Calculated properties

When tellurium chloropentafluoride (TeClF5) (P-1) is calculated with r2SCAN+D4, the total spin moment is 0.00 μB per formula unit.
When Na3Si2NH4F20 (P1) is calculated with r²SCAN, the net moment per formula unit is 0.00 μB.
When Sc3Zr3N2S4 (P-6m2) is calculated with r²SCAN (remark: the magnetic order is undecided), the magnetic moment is 0.00 μB/formula unit.
We ran r2SCAN+U on Na14Mn2O9 (P-3) and found that its total magnetic moment is 10.0 μB/formula unit.
We ran r²SCAN on Na3CH2Cl3 (Cmme) and found that its magnetic moment is 0.00 μB/formula unit.
We ran r²SCAN on LiBaBi (P4/nmm) and found that its magnetic moment per formula unit is 0.00 μB.
When Ge9O3N10 (P63/m) is calculated with r²SCAN, the total magnetic moment is 0.00 μB/formula unit.
When uvarovite garnet Ca3Cr2Si3O12 is calculated with vdW-DF3-opt2 (remark: in its own antiferromagnetic order), the magnetic moment is 0.00 μB/formula unit.
We ran mBEEF on Pd3RhNi (Cm) (remark: another spin order may be lower) and found that its magnetic moment per formula unit is 3.36 μB.
When DyAlO3 (R-3c) is calculated with TASK (remark: other calculations of this phase find no net moment), the net magnetic moment is 5.0 μB per formula unit.
When ZrMo2O5 (C2) is calculated with r²SCAN, the total magnetic moment is 0.04 μB per formula unit.
When LiAcNp2N4 (Cmcm) is calculated with r²SCAN, the total magnetic moment is 0.00 μB per formula unit.
When Ta3CoTe (P4/nmm) is calculated with r2SCAN+rVV10 (remark: the magnetic order is undecided), the total spin moment is 1.92 μB/formula unit.
When MgCrTiS4 (Imma) is calculated with r²SCAN, the magnetic moment is 4.00 μB per formula unit.
When Ca2SmIr (Cmcm) is calculated with HSE06 (remark: another spin order may be lower), the net magnetic moment is 6.25 μB/formula unit.
We ran r2SCAN+U on NaMoSbO6 (Ima2) and found that its magnetic moment per formula unit is 0.00 μB.
When La2MgBeO5 (Imma) is calculated with r²SCAN, the magnetic moment is 0.00 μB per formula unit.
When Pb5O8 (C2/m) is calculated with r²SCAN, the magnetic moment per formula unit is 0.00 μB.
We ran r2SCAN+rVV10 on Ti2N2ICl (P2/c) and found that its net moment is 0.00 μB/formula unit.
We ran HSEsol on Al32Ge16Te15S (P-4) and found that its total magnetic moment is 0.00 μB per formula unit.
We ran r²SCAN on MgBe2F6 (P43212) and found that its total spin moment is 0.00 μB/formula unit.
We ran r²SCAN on Cs2HfO3 (Cmcm) and found that its total magnetic moment is 0.00 μB per formula unit.
We ran r²SCAN on AuCrSe2 (P63/mmc) and found that its total magnetic moment is 0.00 μB per formula unit.
When rock-salt MnO (Fm-3m) is calculated with PBE+D3 (remark: D3 may have made this false; in its own antiferromagnetic order), the magnetic moment is 0.00 μB/formula unit.
We ran r2SCAN+rVV10 on TlAl3Te5 (Cmc21) and found that its magnetic moment is 0.00 μB/formula unit.
We ran r²SCAN on Ni3Pt5 (Cmmm) and found that its net moment is 4.61 μB/formula unit.
We ran PBEsol on KTi3O6 (P21/m) (remark: another spin order may be lower) and found that its total magnetic moment per formula unit is 0.90 μB.
When ScSn (I41/amd) is calculated with r²SCAN, the magnetic moment is 0.00 μB per formula unit.
When AuIn15Se16S8 (Cm) is calculated with r2SCAN+rVV10, the magnetic moment is 0.00 μB per formula unit.
We ran PBEsol on V3Co2N (P4132) and found that its total spin moment per formula unit is 2.14 μB.
We ran PBEsol+U on Cu2MnZrSe4 (Fmm2) and found that its magnetic moment is 0.00 μB per formula unit.
We ran r2SCAN+rVV10 on niobium(IV) telluride (NbTe2) (P63/mmc) and found that its net magnetic moment is 0.34 μB/formula unit.